crystal  symmetry  theory  result
BaAu₆In₄  P6̄  r²SCAN  electrons per atom (filled shells, In 5p) 2.3; band centre from the Fermi level (filled shells, In 5p) -3.49 eV
C₁₀H₁₂CdN₁₀O₁₂  P1̄  r²SCAN+rVV10  electrons per atom (filled shells, N 2p) 3.2; band centre from the valence band top (filled shells, N 2p) -5.79 eV; electrons per atom (filled shells, H 1s) 0.5; band centre from the valence band top (filled shells, H 1s) -7.49 eV
ZrRh₅In₂  I4/mmm  r²SCAN  electrons per atom (filled shells, In 5p) 2.1; band centre from the Fermi level (filled shells, In 5p) -4.17 eV
CaLaAgSi₃  Fmmm  r²SCAN  electrons per atom (filled shells, Si 3p) 3.1; band centre from the Fermi level (filled shells, Si 3p) -3.29 eV
Ba3CuRu2O9  C2/m  r²SCAN+U  electrons per atom (filled shells, O 2p) 5.1; band centre from the valence band top (filled shells, O 2p) -2.85 eV
C18H17FO4  P-1  r²SCAN+rVV10  electrons per atom (filled shells, F 2p) 5.2; band centre from the valence band top (filled shells, F 2p) -6.65 eV
C₁₆H₃₄Cu₂N₈O₂PtS₄  P1̄  r²SCAN+rVV10  electrons per atom (filled shells, Pt 5d) 8.8; band centre from the valence band top (filled shells, Pt 5d) -2.60 eV; electrons per atom (filled shells, C 2p) 2.8; band centre from the valence band top (filled shells, C 2p) -5.73 eV; electrons per atom (filled shells, O 2p) 5.1; band centre from the valence band top (filled shells, O 2p) -3.73 eV
TaRhCu  Imm2  r²SCAN  electrons per atom (filled shells, Ta 5d) 4.0; band centre from the Fermi level (filled shells, Ta 5d) -2.90 eV; electrons per atom (filled shells, Rh 4d) 8.3; band centre from the Fermi level (filled shells, Rh 4d) -3.07 eV; electrons per atom (filled shells, Cu 3d) 9.6; band centre from the Fermi level (filled shells, Cu 3d) -3.44 eV
NaZn₂AlSe₄  I4̄2m  r²SCAN+rVV10  electrons per atom (filled shells, Zn 3d) 10; band centre from the valence band top (filled shells, Zn 3d) -6.15 eV; electrons per atom (filled shells, Al 3p) 1.7; electrons per atom (filled shells, Se 4p) 5.0; band centre from the valence band top (filled shells, Se 4p) -1.93 eV
TaNb₂WTe₈  Imm2  r²SCAN+rVV10  electrons per atom (filled shells, Te 5s) 1.8; band centre from the Fermi level (filled shells, Te 5s) -11.28 eV; electrons per atom (filled shells, Te 5p) 4.2; band centre from the Fermi level (filled shells, Te 5p) -2.95 eV
Cs₂LiNiI₆  P3̄m1  r²SCAN+U+rVV10  electrons per atom (filled shells, Cs 5p) 6.0; band centre from the Fermi level (filled shells, Cs 5p) -7.46 eV; electrons per atom (filled shells, Ni 3d) 8.5; band centre from the Fermi level (filled shells, Ni 3d) -3.68 eV; electrons per atom (filled shells, I 5p) 5.5; band centre from the Fermi level (filled shells, I 5p) -1.45 eV
C₈H₂₀AlNO  P1̄  r²SCAN+rVV10  electrons per atom (filled shells, N 2p) 3.2; band centre from the valence band top (filled shells, N 2p) -4.06 eV; electrons per atom (filled shells, H 1s) 0.7; band centre from the valence band top (filled shells, H 1s) -4.90 eV; electrons per atom (filled shells, Al 3p) 1.0; band centre from the valence band top (filled shells, Al 3p) -4.14 eV
Ti2S3  R-3  r²SCAN  electrons per atom (filled shells, Ti 3d) 2.8; band centre from the Fermi level (filled shells, Ti 3d) -3.18 eV; electrons per atom (filled shells, S 3p) 4.6; band centre from the Fermi level (filled shells, S 3p) -4.22 eV
AgCrTaS4  Imma  r²SCAN  electrons per atom (filled shells, Ag 4d) 9.7; band centre from the Fermi level (filled shells, Ag 4d) -4.46 eV; electrons per atom (filled shells, Cr 3d) 4.7; band centre from the Fermi level (filled shells, Cr 3d) -3.00 eV; electrons per atom (filled shells, Ta 5d) 3.6; electrons per atom (filled shells, S 3p) 4.7
ScNi₅Ge₂  Immm  r²SCAN  electrons per atom (filled shells, Sc 3d) 1.9; band centre from the Fermi level (filled shells, Sc 3d) -2.37 eV; electrons per atom (filled shells, Ni 3d) 8.9; band centre from the Fermi level (filled shells, Ni 3d) -2.12 eV; electrons per atom (filled shells, Ge 4s) 1.5; band centre from the Fermi level (filled shells, Ge 4s) -9.82 eV
KBaInAs₂  C2/m  r²SCAN+rVV10  electrons per atom (filled shells, In 5p) 1.8; electrons per atom (filled shells, As 4s) 1.7; band centre from the valence band top (filled shells, As 4s) -9.81 eV; electrons per atom (filled shells, As 4p) 4.3; band centre from the valence band top (filled shells, As 4p) -1.58 eV
C18H16Cl4N2O2  P-1  r²SCAN+rVV10  electrons per atom (filled shells, C 2p) 2.7; band centre from the valence band top (filled shells, C 2p) -5.35 eV; electrons per atom (filled shells, H 1s) 0.7; band centre from the valence band top (filled shells, H 1s) -5.82 eV; electrons per atom (filled shells, O 2p) 4.6; band centre from the valence band top (filled shells, O 2p) -5.04 eV
AuInSe₂  P4₂/m  r²SCAN+rVV10  electrons per atom (filled shells, Au 5d) 9.6; band centre from the valence band top (filled shells, Au 5d) -2.46 eV; electrons per atom (filled shells, In 5s) 1.0; band centre from the valence band top (filled shells, In 5s) -5.30 eV; electrons per atom (filled shells, In 5p) 1.6; electrons per atom (filled shells, Se 4p) 4.5
C₁₉H₁₃CoNO₅  C2/c  r²SCAN+rVV10  electrons per atom (filled shells, C 2p) 2.6; band centre from the valence band top (filled shells, C 2p) -5.99 eV; electrons per atom (filled shells, O 2p) 4.7; band centre from the valence band top (filled shells, O 2p) -4.63 eV
Ca2AuBi  P4/mmm  r²SCAN+rVV10  electrons per atom (filled shells, Au 5d) 9.8; band centre from the Fermi level (filled shells, Au 5d) -4.63 eV; electrons per atom (filled shells, Bi 6s) 1.9; band centre from the Fermi level (filled shells, Bi 6s) -11.05 eV; electrons per atom (filled shells, Bi 6p) 4.3; band centre from the Fermi level (filled shells, Bi 6p) -2.52 eV
IrGa3  P42/mnm  r²SCAN  electrons per atom (filled shells, Ir 5d) 8.0; band centre from the valence band top (filled shells, Ir 5d) -3.99 eV; electrons per atom (filled shells, Ga 4s) 1.1; band centre from the valence band top (filled shells, Ga 4s) -7.00 eV; electrons per atom (filled shells, Ga 4p) 2.0; band centre from the valence band top (filled shells, Ga 4p) -4.35 eV
ordered Rb₂Se₀.₈S₀.₂  I4/m  r²SCAN+rVV10  electrons per atom (filled shells, Rb 4p) 6.0; band centre from the valence band top (filled shells, Rb 4p) -10.71 eV; electrons per atom (filled shells, Se 4p) 5.4; band centre from the valence band top (filled shells, Se 4p) -0.27 eV; electrons per atom (filled shells, S 3p) 5.4; band centre from the valence band top (filled shells, S 3p) -0.28 eV
NbNi₁₂Al₃  P4/mmm  r²SCAN  electrons per atom (filled shells, Nb 4d) 4.4; band centre from the Fermi level (filled shells, Nb 4d) -3.60 eV; electrons per atom (filled shells, Ni 3d) 8.9; band centre from the Fermi level (filled shells, Ni 3d) -2.07 eV; electrons per atom (filled shells, Al 3p) 2.4; band centre from the Fermi level (filled shells, Al 3p) -4.30 eV
Cu2AgGa  Pmmn  r²SCAN  electrons per atom (filled shells, Ga 4p) 2.8; band centre from the Fermi level (filled shells, Ga 4p) -3.68 eV